Computed values

When antiperovskite Ca₃SnN is calculated with r2SCAN, the absorptive part of the interband relative permittivity at 0.5 eV is 12, the absorptive part of the interband relative permittivity at 0.75 eV is 15, the absorptive part of the interband relative permittivity at 1 eV is 11, the absorptive part of the interband relative permittivity at 1.25 eV is 6.3, the absorptive part of the interband relative permittivity at 1.5 eV is 4.0 and the absorptive part of the interband relative permittivity at 2 eV is 1.0.